Calculated properties

- Rb₃LiSe₂ (Ibam): r²SCAN + spin-orbit coupling spin-splitting energy ΔE (VB) 0.00 meV, valence-band spin-splitting strength αv 0.00 eV Å, spin-splitting energy ΔE (CB) 0.00 meV, conduction band spin splitting parameter αc 0.00 eV Å
- AlSiPS (P3m1): r²SCAN + spin-orbit coupling spin-splitting energy ΔE (VB) 0.00 meV, spin-splitting energy ΔE (CB) 0.00 meV
- β-Ca₂SiO₄ (P2₁/c): r²SCAN + spin-orbit coupling spin-splitting energy ΔE (VB) 0.00 meV, valence-band spin-splitting strength αv 0.00 eV Å, spin-splitting energy ΔE (CB) 0.00 meV, conduction band spin splitting parameter αc 0.00 eV Å
- Li₂CaZrF₈ (I4̄): r²SCAN + spin-orbit coupling spin-splitting energy ΔE (VB) 1 meV, spin-splitting energy ΔE (CB) 5 meV
- Na₂In₂SeS₃ (C2): r²SCAN + spin-orbit coupling spin-splitting energy ΔE (VB) 0.00 meV, valence-band spin-splitting strength αv 0.12 eV Å, spin-splitting energy ΔE (CB) 0.00 meV, conduction band spin splitting parameter αc 0.08 eV Å
- BaSrAuP (F4̄3m): r²SCAN + spin-orbit coupling spin-splitting energy ΔE (VB) 0.00 meV, spin-splitting energy ΔE (CB) 1 meV
- Rb₂ZnCl₄ (Pnma): r²SCAN + spin-orbit coupling spin-splitting energy ΔE (VB) 0.00 meV, valence-band spin-splitting strength αv 0.00 eV Å, spin-splitting energy ΔE (CB) 0.00 meV, conduction band spin splitting parameter αc 0.00 eV Å
- Ag4GeO5 (I4): r²SCAN + spin-orbit coupling spin-splitting energy ΔE (VB) 41 meV, spin-splitting energy ΔE (CB) 0.00 meV, conduction band spin splitting parameter αc 0.14 eV Å
- Ca₅As₈ (C2/m): r²SCAN + spin-orbit coupling spin-splitting energy ΔE (VB) 0.00 meV, valence-band spin-splitting strength αv 0.00 eV Å, spin-splitting energy ΔE (CB) 0.00 meV, conduction band spin splitting parameter αc 0.00 eV Å
- InPF₆ (R3̄m): r²SCAN + spin-orbit coupling spin-splitting energy ΔE (VB) 0.00 meV, valence-band spin-splitting strength αv 0.00 eV Å, spin-splitting energy ΔE (CB) 0.00 meV, conduction band spin splitting parameter αc 0.00 eV Å
- TaO₂F (Imma): r²SCAN + spin-orbit coupling spin-splitting energy ΔE (VB) 0.00 meV, valence-band spin-splitting strength αv 0.00 eV Å, split-off gap in the conduction band 0.48 eV, spin-splitting energy ΔE (CB) 0.00 meV, conduction band spin splitting parameter αc 0.00 eV Å
- CsSbH₂Br₈ (P1̄): r²SCAN + spin-orbit coupling spin-splitting energy ΔE (VB) 0.00 meV, valence-band spin-splitting strength αv 0.00 eV Å, spin-splitting energy ΔE (CB) 0.00 meV, conduction band spin splitting parameter αc 0.00 eV Å
- Ca₁₀(PO₄)₆Se (P3̄): r²SCAN + spin-orbit coupling spin-splitting energy ΔE (VB) 0.00 meV, valence-band spin-splitting strength αv 0.00 eV Å, spin-splitting energy ΔE (CB) 0.00 meV, conduction band spin splitting parameter αc 0.00 eV Å
- scheelite LuNbO₄ (I4₁/a): r²SCAN + spin-orbit coupling spin-splitting energy ΔE (VB) 0.00 meV, valence-band spin-splitting strength αv 0.00 eV Å, spin-splitting energy ΔE (CB) 0.00 meV, conduction band spin splitting parameter αc 0.00 eV Å
- Zn₂In₂Se₅ (R3m): r²SCAN + spin-orbit coupling spin-splitting energy ΔE (VB) 0.00 meV, spin-splitting energy ΔE (CB) 0.00 meV, conduction band spin splitting parameter αc 0.40 eV Å
- AgC2N3 (P3121): r²SCAN + spin-orbit coupling spin-splitting energy ΔE (VB) 4 meV, valence-band spin-splitting strength αv 0.08 eV Å, spin-splitting energy ΔE (CB) 0.00 meV
- Cs₃LaBi₂Se₆ (C2/m): r²SCAN + spin-orbit coupling spin-splitting energy ΔE (VB) 0.00 meV, valence-band spin-splitting strength αv 0.00 eV Å, spin-splitting energy ΔE (CB) 0.00 meV, conduction band spin splitting parameter αc 0.00 eV Å
- K₂Tl₃InCl₆ (C2/m): r²SCAN + spin-orbit coupling spin-splitting energy ΔE (VB) 0.00 meV, valence-band spin-splitting strength αv 0.00 eV Å, spin-splitting energy ΔE (CB) 0.00 meV, conduction band spin splitting parameter αc 0.00 eV Å
- C7H14O6 (C2): r²SCAN + spin-orbit coupling spin-splitting energy ΔE (VB) 0.00 meV, spin-splitting energy ΔE (CB) 0.00 meV
- RbCdHfF₇ (Cmcm): r²SCAN + spin-orbit coupling spin-splitting energy ΔE (VB) 0.00 meV, valence-band spin-splitting strength αv 0.00 eV Å, spin-splitting energy ΔE (CB) 0.00 meV, conduction band spin splitting parameter αc 0.00 eV Å
- CsTlInCl₃ (C2/m): r²SCAN + spin-orbit coupling spin-splitting energy ΔE (VB) 0.00 meV, valence-band spin-splitting strength αv 0.00 eV Å, spin-splitting energy ΔE (CB) 0.00 meV, conduction band spin splitting parameter αc 0.00 eV Å
- LiB₆C (Amm2): r²SCAN + spin-orbit coupling spin-splitting energy ΔE (VB) 0.00 meV, spin-splitting energy ΔE (CB) 0.00 meV
- CsRbIn2I8 (R-3): r²SCAN + spin-orbit coupling spin-splitting energy ΔE (VB) 0.00 meV, valence-band spin-splitting strength αv 0.00 eV Å, spin-splitting energy ΔE (CB) 0.00 meV, conduction band spin splitting parameter αc 0.00 eV Å
- C₁₅H₁₅Br₂Cu₂N₃O₃ (P1̄): r²SCAN + spin-orbit coupling spin-splitting energy ΔE (VB) 0.00 meV, valence-band spin-splitting strength αv 0.00 eV Å, spin-splitting energy ΔE (CB) 0.00 meV, conduction band spin splitting parameter αc 0.00 eV Å